First-principles data

Crystal	Space group	Functional	Result
KYAl8	C2/m	DFT (LDA)	cell volume V (Z = 2) 404.7 Å³
NbZrN2	C2/m	DFT-r2SCAN	unit cell volume (24 atoms) 273.2 Å³; volume per atom 11.38 Å³
Nb3Co3C	Fd-3m, No. 227	DFT-r2SCAN	unit cell volume (112 atoms) 1472 Å³
Mg3MoO6	R3, No. 146	DFT-r2SCAN	unit cell volume (hexagonal axes, 30 atoms) 312.6 Å³
Mg4In3	P63/m, No. 176	DFT-r2SCAN	unit cell volume 321.7 Å³; number of atoms in the cell 14
Cs2AgTlCl6	Fm-3m, No. 225	SevenNet-l3i5+D3(BJ) (machine-learned potential)	unit-cell volume (40 atoms) 1199 Å³; volume per atom 29.97 Å³
Ni2CuAl	I4/mmm, No. 139	rev-vdW-DF2	unit cell volume (Z = 2) 91.63 Å³; volume per atom 11.45 Å³
K3SiH7	P4/mbm, No. 127	DFT-r2SCAN	cell volume V (22 atoms) 304.4 Å³
CuSi	Pm-3m, No. 221	DFT-PBEsol	unit cell volume 26.18 Å³; number of atoms in the cell 2; volume per atom 13.09 Å³
Sr3Te2S	I4/mmm, No. 139	r2SCAN+rVV10	volume of the unit cell (Z = 2) 406.6 Å³; volume per atom 33.88 Å³
B1 NaBr	-	PET-OMat-S+D3(BJ) (machine-learned potential)	volume of the unit cell (Z = 4) 204.7 Å³
Ba4NiAgO8	Cmmm, No. 65	PET-OMat-S (machine-learned potential)	unit cell volume (28 atoms) 452.8 Å³
TaNbN2	P4/mmm	MACE-MPA-0 (machine-learned potential)	cell volume 44.17 Å³; number of atoms in the cell 4
CaCdOS	P63mc, No. 186	DFT-PBEsol	volume of the conventional unit cell (Z = 2) 152.9 Å³
Sc2AsTe2	R-3m, No. 166	rev-vdW-DF2	unit cell volume (hexagonal axes, Z = 3) 385.8 Å³; volume per atom 25.72 Å³
CuCd7Rh15TiO32	R3m, No. 160	DFT-r2SCAN	unit cell volume (hexagonal axes) 2016 Å³; number of formula units Z 3